## GdMgAg₂ [Fm3̄m]
r2SCAN+rVV10 results
density: 7.77 g/cm³
energy above competing phases: -12 meV/atom
cohesive energy: 3.35 eV/atom
states at Fermi level: 0.69 per eV per atom

## TiMoBe₄ [F4̄3m]
GGA-PBEsol results
net moment: 0.0 μB/atom